At the MACE-MPA-0 (machine-learned potential) level, ZrGe3O8 (space group #21) shows a volume of the conventional unit cell (24 atoms) of 284.7 Å³. According to r2SCAN+rVV10, PrGaSb2 (space group C2221) has a unit cell volume of 430.1 Å³, a number of formula units Z of 4 and a volume per atom of 26.88 Å³.